Computed values

zinc-blende GaSb [F-43m, #216] was studied in r²SCAN with spin-orbit coupling, where its bandgap computed using r2SCAN with SOC equals 0.30 eV. Experimentally, GaSb (F-43m) has a band gap of 0.73 eV (zincblende, 300 K).